Calculated properties

formula & space group & method & unit cell volume (Z = 4) [Å³] \\
\hline
RuPtPdCu & F4̄3m & r2SCAN+rVV10 & 229.0 \\